{"formula": "Ca2Sc3Sn4", "sg": "No. 14", "xc": "r²SCAN", "unit cell volume (Z = 2) [Å³]": 469.4}
{"formula": "GaAl3N3As", "sg": "No. 156", "xc": "WC", "conventional cell volume [Å³]": 106.1, "number of atoms in the cell": 8}
{"formula": "MgYAu4", "sg": "No. 216", "xc": "BEEF-vdW", "unit-cell volume (24 atoms) [Å³]": 502.9}
{"formula": "rock-salt TiN", "xc": "GGA-PBEsol", "volume of the unit cell (Z = 4) [Å³]": 74.41}
{"formula": "Mg7Zn2Te3O18", "sg": "C2/c", "xc": "r²SCAN", "conventional cell volume (Z = 4) [Å³]": 1328}
{"formula": "Al4Se3S3", "sg": "No. 1", "xc": "AM05", "volume of the unit cell [Å³]": 236.3, "number of formula units Z": 1}
{"formula": "ScY2AlGaN5", "sg": "No. 8", "xc": "GGA-PBEsol", "unit cell volume (20 atoms) [Å³]": 275.5}
{"formula": "Sc5YN6", "sg": "No. 47", "xc": "GGA-PBEsol", "volume of the unit cell (12 atoms) [Å³]": 140.7}
{"formula": "rock-salt YP", "sg": "No. 225", "xc": "SevenNet-0 (machine-learned potential)", "unit cell volume (Z = 4) [Å³]": 183.2}
{"formula": "CaB2O4", "sg": "No. 5", "xc": "r²SCAN", "cell volume V (14 atoms) [Å³]": 153.0}
{"formula": "CoPtNi2", "sg": "I-4m2", "xc": "GGA-PBEsol", "conventional cell volume (8 atoms) [Å³]": 93.40}
{"formula": "Tl2SnF6", "sg": "P-3m1", "xc": "r2SCAN+rVV10", "unit cell volume (Z = 1) [Å³]": 146.4}
{"formula": "ThZr4Ti2TcSe16", "sg": "No. 12", "xc": "r2SCAN+rVV10", "conventional cell volume [Å³]": 1217, "number of atoms in the cell": 48}
{"formula": "TiMo2TaSe8", "sg": "No. 187", "xc": "GFN1-xTB (tight binding)", "remark": "doubtful: it relaxed to a cell whose proportions differ from the given one's by over 8%", "cell volume V [Å³]": 235.1, "number of atoms in the cell": 12}
{"formula": "CrBr3", "sg": "No. 148", "xc": "GGA-PBE", "volume of the unit cell (hexagonal axes, 24 atoms) [Å³]": 766.6, "volume per atom [Å³]": 31.94}
{"formula": "MgAl2", "sg": "No. 65", "xc": "PET-OMat-S (machine-learned potential)", "conventional cell volume [Å³]": 219.7, "number of atoms in the cell": 12}
{"formula": "CrGa", "sg": "Fd-3m", "xc": "mBEEF", "unit-cell volume (Z = 8) [Å³]": 239.5}
{"formula": "β-Ti", "xc": "revTPSS", "volume of the conventional unit cell [Å³]": 33.19, "number of atoms in the cell": 2}
{"formula": "CaLuMn2O6", "sg": "Pmc21", "xc": "PBE+U", "volume of the conventional unit cell (Z = 2) [Å³]": 220.2}
{"formula": "HfTe", "sg": "No. 109", "xc": "mBEEF", "unit cell volume (Z = 4) [Å³]": 180.7}
{"formula": "Si3P2", "sg": "No. 12", "xc": "HSE06", "unit-cell volume [Å³]": 455.0, "number of formula units Z": 4}
{"formula": "CoPtAl2", "sg": "P4/mmm", "xc": "GGA-PBE", "volume of the conventional unit cell (Z = 1) [Å³]": 52.85}
{"formula": "15R-ZnS", "sg": "No. 160", "xc": "GGA-PBEsol", "cell volume (hexagonal axes) [Å³]": 577.2, "number of atoms in the cell": 30, "volume per atom [Å³]": 19.24}
{"formula": "Ba2LuAsO6", "sg": "No. 225", "xc": "SevenNet-l3i5+D3(BJ) (machine-learned potential)", "conventional cell volume (Z = 4) [Å³]": 539.0}
{"formula": "Be5STe4", "sg": "Imm2", "xc": "r²SCAN", "cell volume V [Å³]": 416.8, "number of atoms in the cell": 20}
{"formula": "Gd3CNF2", "sg": "P-3m1", "xc": "r2SCAN+rVV10", "unit-cell volume [Å³]": 219.4, "number of formula units Z": 2, "volume per atom [Å³]": 15.67}
{"formula": "BaSr3O3", "sg": "Imm2", "xc": "r²SCAN", "volume of the unit cell (Z = 4) [Å³]": 778.0}
{"formula": "La10Ga3Ge3", "sg": "No. 189", "xc": "r²SCAN", "conventional cell volume [Å³]": 499.8, "number of formula units Z": 1, "volume per atom [Å³]": 31.24}
{"formula": "AgLu2Ge2", "sg": "P4/mbm", "xc": "PET-OMat-S (machine-learned potential)", "cell volume [Å³]": 206.8, "number of atoms in the cell": 10}
{"formula": "Mg2Ir5ZnB2", "sg": "P4/mbm", "xc": "r²SCAN", "unit cell volume (20 atoms) [Å³]": 257.4, "volume per atom [Å³]": 12.87}
{"formula": "ThTc2O6", "sg": "No. 162", "xc": "r²SCAN", "unit cell volume [Å³]": 118.9, "number of formula units Z": 1}
{"formula": "Ca3La2Pb3", "sg": "P63/mcm", "xc": "r2SCAN+rVV10", "unit-cell volume [Å³]": 552.0, "number of atoms in the cell": 16}